DFT results

crystal; space group; system; theory; remark; result
tetragonal Cu2InAlTe4; I-42m; magnesium substituting for aluminum (Mg_{Al}), optimal growth conditions for forming the defect; r2SCAN+rVV10 with HSE06 band edges; -; "formation energy in the 0 charge state with the Fermi level at the valence band maximum 0.71 eV; formation energy in the -1 charge state with the Fermi level at the valence band maximum 0.75 eV"
SrS3; Aea2; -2.4% biaxial strain in the (001) plane; SevenNet-l3i5 (machine-learned potential); doubtful: it relaxed to a cell whose proportions differ from the given one's by over 8%; volume per atom 26 Å³/atom
DyAsTe; Pnma; -; r2SCAN; -; "mean Bader basin volume V_Bader of Dy 16.7 Å³; mean Bader basin volume V_Bader of As 24.4 Å³; mean Bader basin volume V_Bader of Te 34.5 Å³"
tetragonal Sc3TiIr4; P4/mmm; -; r2SCAN; -; "intensity reflection coefficient at 450 nm 45 %; intensity reflection coefficient at 550 nm 48 %; intensity reflection coefficient at 633 nm 58 %; intensity reflection coefficient at 650 nm 60 %"